First-principles data

## TiAl₂ (space group Pmmn)
DFT-PBEsol results
cell volume V: 97.53 Å³
number of formula units Z: 2

## rhombohedral antimony(III) telluride
PBE0 results
volume of the conventional unit cell (hexagonal axes): 512.1 Å³
number of formula units Z: 3

## V₉CoAl₂ (space group P3̄c1)
DFT (r2SCAN) results
volume of the conventional unit cell (Z = 2): 316.6 Å³

## InGaN2 (space group P-4m2)
PET-MAD-S 1.6 (machine-learned potential) results
cell volume: 53.45 Å³
number of formula units Z: 1

## In₃Al₂As₅ (space group R3m)
PET-OMat-S (machine-learned potential) results
conventional cell volume (hexagonal axes): 812.9 Å³
number of formula units Z: 3

## Li₂NiZrS₄ (space group P2/m)
DFT-PBEsol results
cell volume (8 atoms): 131.9 Å³

## Nb3Te4 (space group P63/m)
r2SCAN+SOC results
unit-cell volume (14 atoms): 370.8 Å³

## TiNbAl₂ (space group Amm2)
SevenNet-l3i5 (machine-learned potential) results
unit cell volume (24 atoms): 397.5 Å³
volume per atom: 16.56 Å³